Ag4Zn4In (space group I4/mmm)
functional: DFT (r2SCAN)
average QTAIM atomic volume of Ag: 17.9 Å3
average QTAIM atomic volume of Zn: 14.4 Å3
average QTAIM atomic volume of In: 19.0 Å3

Ra2ScIrO6 (space group Fm-3m)
functional: DFT (r2SCAN)
Ir local moment: 0.81 μ_B
O local moment: 0.14 μ_B

BiCuOS (space group P4/nmm, #129), hydrogen in an interstitial position (H(i))
functional: the study of a defect (r2SCAN, against HSE06's band edges)
E_f(defect) at E_F = (E_V + E_C)/2 for the most favorable chemical potentials: 1.66 eV

3R-LiTiS2 (space group R-3m, #166), neutral lithium antisite on the titanium site (LiTi), 52-atom cell, from the pure elements
functional: hybrid DFT (HSE06)
remark: doubtful: it includes the strain energy of another functional's geometry
E_f: 0.21 eV

ordered LaGe0.25Si0.75 (space group Pmm2, #25)
functional: SCAN+rVV10
computed band gap E_g: 0.00 eV

ScAu2In2 (space group Pmmn)
functional: DFT (r2SCAN)
mean atomic volume: 21.7 Å³ per atom

TlPb2AlF8 (space group P-1)
functional: DFT (r2SCAN)
electron band mass: 0.74 mₑ

BaSb2F12 (space group P-1), (001) surface, ending in F over F and F
functional: r2SCAN+rVV10
shift of the outer F atoms toward the vacuum, relative to the slab midplane: 0.00 angstrom